Calculated properties

monoclinic InO3Tl3 [P2_1/m] was studied in r²SCAN+rVV10, where its hole effective mass along the b axis equals 0.47 m_0, its mh at 2° to [100] equals 0.67 m_0 and its effective hole mass along a direction tilted 2° from the normal to the a–b plane equals 1.4 m_0. Cd(NH2)I [Pmma] was studied in r²SCAN+rVV10 shifted to the HSE06 gap, where its direct-transition absorption onset at α = 1 × 10⁴ cm⁻¹ equals 4.24 eV, its calculated blueshift of the absorption onset from the bandgap equals 0.82 eV, its direct-transition absorption onset at α = 10 × 10⁴ cm⁻¹ equals 4.83 eV, its linear absorption coefficient (direct transitions, 589 nm) equals 0.00 per μm and its ideal solar conversion efficiency of a 0.5 micron thick PV cell without phonon-assisted absorption equals 0.1 %.